According to r2SCAN meta-GGA, La2RuSn2 [C2/m] has a ΔEf of -0.68 eV/atom.

According to r2SCAN meta-GGA, CaCm2S4 [I-42d, No. 122] has a valence-band separation Ev1 − Ev2 within the VBM spin channel of 0.17 eV.

At the r2SCAN+rVV10 level, P63mc GaN(10-10) on R-3 Ba2BiSbO6(10-11) shows an ideal work of separation (W_sep) of 1.61 J/m^2, a closest atomic contact across the interface of 1.90 angstrom and an interface dipole of 2.33 eV.

At the r2SCAN meta-GGA level, HoAs2O4Cl [P4/mmm, No. 123] shows a largest atomic spin magnetic moment of 3.883 μ_B.

According to r2SCAN meta-GGA, LiLaO2 [P2_1/c, No. 14] has an ε(0) of 20.4.

At the r2SCAN+rVV10 level, P63/mmc Ru(0001) on Fd-3m Bi2Ru2O7(111) shows an ideal work of separation (W_sep) of 2.74 J/m^2, a closest atomic contact across the interface of 2.02 angstrom and a Φ(film) − Φ(substrate) of 1.36 eV.

According to DFT (PBEsol), PbHgZn2Te4 [P3m1, No. 156] has a ΔEf of -0.22 eV/atom.

At the r2SCAN with spin–orbit coupling level, electrons in the conduction band of Sr3Ga2As4 [C2/c, No. 15] (remark: The undoped crystal's own electrons and holes change the coefficient by 10 μV/K or more up to 10¹⁸ per cm³ at 900 K, and the second set's often at heavier doping and lower temperature too. Those values hang on the gap, and on giving electrons and holes the same relaxation time. r2SCAN usually makes a gap too narrow. HSE06 gives these bands a gap of 1.31 eV) shows a thermopower S with 1e+18 carriers/cm³ at 600 K of -583 μV/K, a thermopower S with 1e+19 carriers/cm³ at 600 K of -388 μV/K, a thermopower S with 1e+20 carriers/cm³ at 600 K of -216 μV/K and a thermopower S with 1e+21 carriers/cm³ at 600 K of -102 μV/K.

According to r2SCAN meta-GGA, La2PtCu3 [Fmmm] has a reflectivity for light of wavelength 450 nm of 48 %, a reflectivity for light of wavelength 550 nm of 41 %, a reflectivity for light of wavelength 633 nm of 50 % and a reflectivity for light of wavelength 650 nm of 56 %.

At the r2SCAN meta-GGA level, La2NiPd4Sb3 [P-4m2, No. 115] shows a mean net atomic charge of La from Bader analysis of 1.61 e, a mean net atomic charge of Ni from Bader analysis of -0.01 e, a mean net atomic charge of Pd from Bader analysis of -0.71 e and a mean net atomic charge of Sb from Bader analysis of -0.12 e.

According to r2SCAN meta-GGA, Sn3In2Se6 [P-31m, No. 162] has an electronic DOS in a window of about ±0.4 eV centered on the Fermi energy of 0.179 states/eV per atom.

At the DFT (PBEsol) level, InSnI3 [C2/m, No. 12] shows a polycrystalline shear wave velocity of 1.149 km s⁻¹ and a Debye temperature from elastic constants of 112.3 K.

At the r2SCAN meta-GGA level, LiBaScAs2 [I-4m2, No. 119] shows a cell volume per atom of 25.4 Å3/atom.

According to r2SCAN meta-GGA, TaNb5C6 [C2/m, No. 12] has a rigidity modulus of 217 GPa, a Young's modulus of 530 GPa, a Poisson's ratio of 0.22, a density of 8.84 g/cm³, a bulk modulus under hydrostatic loading of 316 GPa and a universal anisotropy factor AU of 0.21.

According to r2SCAN with HSE06 band edges, nitrogen substituting for oxygen (N_O) in Ca2BiO2(AsO4) [Cmc2_1, No. 36] (4a site at (0, 0.18, 0.76)) has a (−1/0) acceptor level above the valence band of 1.77 eV and a (−1/0) acceptor level below the conduction band of 2.76 eV.

At the HSE06 with spin–orbit coupling level, InAs/Al0.75In0.25As, coherently strained to (001)-oriented InP shows a barrier height for electrons going from the first layer to the second layer of 0.980 eV, a barrier height for holes going from the first layer to the second layer of 0.455 eV, a calculated bandgap of the first layer of 0.319 eV and a calculated bandgap of the second layer of 1.753 eV.

According to r2SCAN+U and HSE06, ZnVO(SeO3)2 [P21/c] has an ε(0) of 7.6.

At the PET-OMat-S (machine-learned potential) level, SrNbB4 [P6/mmm] shows a cell volume per atom of 11.3 Å3/atom.

At the r2SCAN+U level, FeVF6 [R-3, No. 148] (T = 300 K) shows a lattice contribution to the thermal conductivity parallel to a of 6.8 W/mK, a lattice thermal conductivity κl in the b direction of 6.8 W/mK and a phonon thermal conductivity parallel to c of 10 W/mK.

At the r2SCAN+rVV10 level, glassy In27.4Sn6.9Al4.2O61.4 (remark: a learned potential made the glass) shows a harmonic lattice specific heat CV at 500 K of 0.443 J/g·K and a harmonic lattice specific heat CV at 600 K of 0.457 J/g·K.

According to r2SCAN meta-GGA, ScAu2 [I4/mmm, No. 139] has a Sc 3d partial density of states at the Fermi level per eV per Sc atom of 0.48 and an Au 5d partial density of states at the Fermi level per eV per Au atom of 0.028.

At the HSE06 hybrid DFT level, magnesium substituting for lithium (Mg_Li) in Li3SmSb2 [P-3m1, No. 164] (Wyckoff position 2d (1/3, 2/3, 0.15)) (remark: 4f levels left out) shows a (0/+1) donor level above the valence band of 0.07 eV and a (0/+1) donor level below the conduction band of 0.00 eV.

At the HSE06 hybrid DFT level, NbCoGe [Pnma, No. 62] shows a largest magnitude of the magnetisation integrated over one Co-centred atomic sphere of 1.54 μ_B.

At the HSE06 hybrid DFT level, ordered Hf0.5Zr0.5O2 [Pc, No. 7] ((001)-plane biaxial strain: +1%) shows a calculated E_gap of 5.49 eV.

At the r2SCAN meta-GGA level, Ba2DySbO6 [Fm-3m, No. 225] shows an elastic constant C11 of 291 GPa, an elastic constant C12 of 74.7 GPa and an elastic constant C44 of 76.9 GPa.

According to HSE06 hybrid DFT, manganese bismuth selenide [C2/m, No. 12] has a calculated direct band gap of 1.74 eV and a calculated Eg^SOC of 1.01 eV.

According to an optimally tuned hybrid (PBE-based), AgInSiS4 [I-4, No. 82] has a tuned short-range exact-exchange admixture of 30.9 % and a ⟨r²⟩ − ⟨r⟩² of the Wannier function used for tuning of 1.95 Å².

According to r2SCAN+rVV10, CsAgCdCl4 [P21/m] has an effective electron mass in the b direction of 0.45 m₀, a me* at 17° from [101] of 0.47 m₀ and a me* at 5° from [10−1] of 0.50 m₀.

According to vdW-DF-cx, beta-manganous sulfide [F-43m, No. 216] has a Mn spin moment of 3.75 μ_B. Experiment gives it an ordered moment of 5 μB (β, zinc blende, for Mn).

At the r2SCAN meta-GGA level, Ta4MoFe [P4/mmm] shows an EFG Vzz (Mo) of 2.18 ×10²¹ V/m², an asymmetry parameter η of the Mo EFG tensor of 0.00, a modulus of the molybdenum nuclear quadrupole coupling e²Qq/h of 1.16 MHz, a highest nuclear quadrupole resonance frequency of molybdenum of 0.348 MHz, an EFG Vzz (Fe) of -2.75 ×10²¹ V/m² and an asymmetry parameter η of the Fe EFG tensor of 0.00.

At the r2SCAN+U level, NaFe2O3 [P2_1/m, No. 11] shows an onset of opposite-spin states below the top of the valence band of 0.98 eV and a spin splitting between the conduction band edges of 1.76 eV.

At the r2SCAN meta-GGA level, Ba8PdZn2 [C2/m, No. 12] shows a largest on-site spin moment (sphere-integrated) of 0.10 μ_B.